Computed values

Within r²SCANh, PbTeSe3 (Pnma, #62) is found to have a unit cell volume of 576.6 Å³, a number of atoms in the cell of 20 and a volume per atom of 28.83 Å³.

PrRu4P12 (Im-3) was studied in PBE+D3, where its unit cell volume equals 516.1 Å³ and its number of atoms in the cell equals 34.

Ni9Pt7 (R-3m) was studied in DFT (r2SCAN), where its unit cell volume (hexagonal axes) equals 628.3 Å³, its number of formula units Z equals 3 and its volume per atom equals 13.09 Å³.

Within DFT (LDA), Ga5PAs4 (Imm2, #44) is found to have a unit cell volume of 437.1 Å³ and a number of formula units Z of 2.

Ba2ZnSb2 (Ibam, #72) was studied in r²SCAN+rVV10, where its unit cell volume equals 710.0 Å³, its number of atoms in the cell equals 20 and its volume per atom equals 35.50 Å³.

InBi (P4/nmm, #129) was studied in rev-vdW-DF2, where its unit cell volume equals 121.7 Å³ and its number of formula units Z equals 2.

L10 TaIr was studied in DFT (r2SCAN), where its unit cell volume (Z = 1) equals 31.66 Å³.

Within PET-OMat-S (machine-learned potential), Sc2Zr3Ni2 (C2/m, #12) is found to have a unit cell volume (Z = 2) of 277.1 Å³.

Within r²SCAN+rVV10, Pd4AuCu (P4/mmm, #123) is found to have a unit cell volume of 87.41 Å³, a number of atoms in the cell of 6 and a volume per atom of 14.57 Å³.

Within r²SCAN+rVV10, Cu2O (Cmcm, #63) is found to have a unit cell volume of 153.3 Å³ and a number of formula units Z of 4.

CoNiAl2 (P4/mmm) was studied in PET-OMat-S (machine-learned potential), where its unit cell volume equals 47.36 Å³, its number of atoms in the cell equals 4 and its volume per atom equals 11.84 Å³.

Within DFT (r2SCAN), Co2As (I4/mmm, #139) is found to have a unit cell volume (6 atoms) of 75.62 Å³.

Within DFT (PBEsol), NiZnSb (F-43m) is found to have a unit cell volume (12 atoms) of 200.6 Å³.

NaYO2 (R-3m, #166) was studied in PBE+U, where its unit cell volume (hexagonal axes, Z = 3) equals 169.5 Å³.

Within r²SCAN+rVV10, Y3SbTe6 (C2/m, #12) is found to have a unit cell volume of 692.8 Å³ and a number of atoms in the cell of 20.

HfMo3N4 (Cmmm, #65) was studied in vdW-DF-C09, where its unit cell volume (Z = 2) equals 166.1 Å³.